| crystal | symmetry | functional | result |
|---|---|---|---|
| RbNa2Si17 | Fd-3m, #227 | r²SCAN | shortest Si–Si distance 2.36 angstrom; NN Na–Si separation 3.19 angstrom; NN Rb–Si separation 3.94 angstrom |
| La6PtSb2 | P-62m, #189 | r2SCAN+rVV10 | NN La–Pt separation 3.01 angstrom; NN La–Sb separation 3.38 angstrom |
| KCo2Cr3S8 | C2/m, #12 | r²SCAN | NN Co–S separation 2.20 angstrom; NN Cr–S separation 2.34 angstrom; NN K–S separation 3.17 angstrom |
| Ba2CaCeGd2Cu2Ti2O14 | P4mm, #99 | r2SCAN+U | NN Ti–O separation 1.85 angstrom; NN Cu–O separation 1.95 angstrom; NN Gd–O separation 2.10 angstrom; NN Ce–O separation 2.26 angstrom; NN Ca–O separation 2.31 angstrom; NN Ba–O separation 2.77 angstrom |